Simulation summary

Calculations on Sr2Ga2Bi [Cmmm] ((001)-plane biaxial strain: +2%) with HSE yield a density of electronic states g(E) within roughly 0.2 eV on either side of the Fermi level of 0.433 states/eV per atom, a strain energy per atom of 4.230 meV/atom and a mean biaxial stress (tension positive) of 1.296 GPa.
With OFR2, we obtain for Sc2LaSi6 [P6/mmm] (remark: doubtful) a density of electronic states g(E) within roughly 0.2 eV on either side of the Fermi level of 0.480 states/eV per atom.